First-principles data

formula	space group	case	method	result
GaSnSbSe5	P6_3mc	-	r2SCAN+rVV10	ρ_calc 5.63 g/cm^3; formation energy with respect to competing phases 101 meV per atom; cohesive energy 3.22 eV per atom; DOS at the Fermi level 0.49 per eV per atom
gadolinium zinc silicide GdZn2Si2	I4/mmm	-	GGA-PBEsol	density of states within about 0.4 eV of the Fermi energy 0.512 states/eV per atom; spin polarisation in the vicinity of the Fermi level -32.63 %; largest single-site spin moment (m_max) 6.727 μ_B
Al0.5625Ga0.4375P/AlAs0.125P0.875 on AlAs0.125P0.875(001)	-	-	HSE06 with spin–orbit coupling	band offset CBM(AlAs0.125P0.875) − CBM(Al0.5625Ga0.4375P) -0.189 eV; band offset VBM(Al0.5625Ga0.4375P) − VBM(AlAs0.125P0.875) 0.197 eV; calculated bandgap of Al0.5625Ga0.4375P 2.161 eV; calculated bandgap of AlAs0.125P0.875 2.169 eV
rutile GeO2	P42/mnm	+1.6% uniaxial strain along [001], other dimensions held	SevenNet-l3i5 (machine-learned potential)	E_strain 3.692 meV per atom; uniaxial stress (tension positive) 7.462 GPa
La2MoMnSi2C	Cm	-	r²SCAN	shear modulus 44.5 GPa; Young's modulus (Y) 111 GPa; Poisson's ratio ν 0.24; ρ_calc 5.97 g/cm^3; modulus of hydrostatic compression 64.8 GPa; universal elastic anisotropy index 2.4
BaZnGeSe4	Ama2	-	r2SCAN+rVV10 and r2SCAN	electron Fröhlich coupling constant 1.10; polaron binding energy E_pol (electron) 25 meV; conduction-band polaron mass 0.50 m0; hole Fröhlich coupling constant 1.77; binding energy of the hole polaron 40 meV
intermetallic Nb6RhIr	Pm-3	-	r²SCAN	Bader partial charge averaged over Nb sites 0.68 e; Bader partial charge averaged over Rh sites -1.81 e; Bader partial charge averaged over Ir sites -2.28 e
MoPt2-type WPt2	-	-	v2-sregTM	density of states within about 0.2 eV of the Fermi energy 0.559 states/eV per atom; mean magnitude of the group velocity on the Fermi surface 5.568 10⁵ m/s